First-principles data

SrZr₀.₅Sn₀.₅O₃ (Pnma, no. 62), random substitutional alloy; DFT (r2SCAN); volume per atom: 14 Å^3/atom
AgCaSb (P6₃mc, no. 186); DFT (r2SCAN); K0: 55 GPa
CoZr₃N (Cmcm, no. 63); DFT (r2SCAN); N_4d(EF) of Zr in states/(eV·Zr atom): 0.48; N_3d(EF) of Co in states/(eV·Co atom): 0.43; N_2p(EF) of N in states/(eV·N atom): 0.040
YbCo2Ge2 (I4/mmm); DFT (r2SCAN); saturation magnetisation μ_0M_s: 0.009 T; spin polarization ratio at the Fermi level: -14 %